DFT results

crystal & symmetry & theory & volume of the unit cell (24 atoms) [Å³] \\
\hline
ordered InGaSn₀.₅Ge₀.₅Se₃ & Amm2 & r2SCAN meta-GGA & 573.0 \\